Ca7NiGe (space group P-6m2) was studied in GGA-PBEsol, where its formation enthalpy equals -0.19 eV per atom.
Within RPBE, Rh2SiGe (space group Pmc21) (3 + 3 superlattice) (remark: doubtful: it includes the strain energy of another functional's geometry) is found to have a formation enthalpy of -0.59 eV per atom.
BaTaSbO5 (space group Pnma) was studied in r²SCAN, where its formation enthalpy equals -2.66 eV per atom.
NaAg2SbCl6 (space group R-3) was studied in r2SCAN+rVV10, where its formation enthalpy equals -1.09 eV per atom.